Calculated properties

r²SCAN run on K2SrCeF8 [I-4m2] finished: E_above_hull = 7 meV per atom, atomisation energy per atom = 5.00 eV/atom, mass density = 3.87 g/cm³
r²SCAN run on Y2RhGeSi [C2/m, monoclinic] finished: single-crystal elastic constant C44 = 73.3 GPa, single-crystal elastic constant C55 = 60.3 GPa, single-crystal elastic constant C66 = 82.3 GPa, single-crystal elastic constant C15 = -6.3 GPa, single-crystal elastic constant C25 = -0.2 GPa, single-crystal elastic constant C35 = 4.2 GPa
r2SCAN with HSE06's shift run on amorphous Hf58Al21Sc13Ta8 oxide (remark: a learned potential made the glass) finished: calculated Tauc optical gap = 5.184 eV, refractive index at a wavelength of 633 nm = 2.051
r2SCAN+U run on Sr4Cu2O7 [P4/mbm, tetragonal] finished: net spin moment = 0.00 μ_B/atom
PBEsol run on Ta2W3N5 [Amm2, orthorhombic], +2% (001) biaxial strain, out-of-plane dimension fixed finished: electronic density of states near the Fermi level (within about 0.2 eV) = 0.417 states/eV per atom, ΔE vs. the undeformed cell = 23.20 meV per atom, average in-plane stress (σxx + σyy)/2 (tensile > 0) = 17.31 GPa
r2SCAN+SOC run on zinc perrhenate [P-3m1, trigonal], holes finished: Seebeck coefficient (1e+18 cm⁻³ doping, 300 K) = 758 uV/K, Seebeck coefficient (1e+19 cm⁻³ doping, 300 K) = 560 uV/K, Seebeck coefficient (1e+20 cm⁻³ doping, 300 K) = 364 uV/K, Seebeck coefficient (1e+21 cm⁻³ doping, 300 K) = 181 uV/K
r²SCAN run on NbGaAl2 [I-4m2, tetragonal] finished: color coordinate L* = 77, CIE a* = 3, CIELAB b* (+ yellow, − blue) = -2, C*ab = 3
r²SCAN run on LiIrSn4 (001) surface [I4/mcm, tetragonal], outermost layer half a plane of Li, subsurface 2 Sn finished: work function Φ = 3.53 eV
MS0 run on TiNbMoGa [P4mm, tetragonal] finished: electronic density of states near the Fermi level (within about 0.2 eV) = 0.424 states/eV per atom, Fermi velocity averaged over the Fermi surface = 3.319 10⁵ m/s
r²SCAN run on SrPtIn [P-62m] finished: free-carrier plasma frequency = 3.63 eV, root mean square (RMS) electron velocity on the Fermi surface = 4.99 ×10⁵ m/s, ρλ = 21.0 ×10⁻¹⁶ Ω m², smallest principal plasma frequency = 3.43 eV, ħω_p (max) = 4.00 eV, ρ × λ (best axis) = 17.4 ×10⁻¹⁶ Ω m²
r2SCAN+rVV10 run on C6H5N3O [P21/c] finished: energy spacing of the two uppermost valence bands = 0.00 eV
HSE06 run on Ni2Cu4Al9 [P-3m1, trigonal], 15 GPa finished: calculated energy band gap = 0.00 eV
r²SCAN run on SrLa2Pd [Cmcm] finished: μ_0M_s = 0.064 T, spin polarisation P(EF) = -28 %
r2SCAN+rVV10 run on VSbP [Pmn21, orthorhombic] finished: net spin moment = 0.59 μ_B/atom
r2SCAN+U run on indium manganite [P63cm, hexagonal], 600 K finished: lattice thermal conductivity κL = 3.1 W/mK, isotope-pure lattice thermal conductivity (LTC) = 3.1 W/mK, phonon thermal conductivity for a grain size of 100 nm = 2.5 W/mK, lattice contribution to the thermal diffusivity = 0.91 mm²/s, ρc_v = 3.34 MJ/(m³ K), heat-capacity-weighted phonon–phonon linewidth in per cent of frequency = 6.5
r²SCAN run on Rh2InSn (100) surface [I4/mmm, tetragonal], 6.5-Å-thick slab finished: electronic density of states near the Fermi level (within about 0.2 eV) = 0.675 states/eV per atom
r2SCAN+rVV10 run on Sb16Te3 (10-14) surface [R-3m, rhombohedral], outermost layer Sb, subsurface Sb, Sb, Sb and Te finished: work function Φ = 4.47 eV
r²SCAN run on CaMg9Zn2 [I41/amd, tetragonal] finished: DOS(EF) = 0.33 per eV per atom
r²SCAN run on Sc2IrPt3Ge4 [P-4m2, tetragonal] finished: ρλ product along the least favorable axis = 15.4 ×10⁻¹⁶ Ω m²
PBEsol run on UB2C [R-3m, rhombohedral] (remark: without LO-TO splitting) finished: highest optical phonon frequency at Γ = 1371 1/cm
r²SCAN run on Ca3Pd2Au7 [R-3m] finished: real dielectric function ε1(633 nm) = -6.1, imaginary relative permittivity (2nk) at 633 nm = 12
r2SCAN with HSE06 band edges run on beta-silver vanadium trioxide [Cm, monoclinic], C_O, Wyck. 2a, frac. coords. 0.43 0 0.85 finished: unpaired electron count at charge -2 = 0.00
r²SCAN run on MgPtIn2 [Cmcm, orthorhombic] finished: interband ε2 at 0.5 eV = 65, interband ε2 at 0.75 eV = 33, interband ε2 at 1 eV = 25, interband ε2 at 1.25 eV = 23, interband ε2 at 1.5 eV = 21, interband ε2 at 2 eV = 17
r2SCAN+U run on Na4FeO3 [Cc] finished: E_above_hull = 0.0 meV per atom, mass density = 2.76 g/cm³; vs experiment: density 2.75 g/cm³ (single crystal)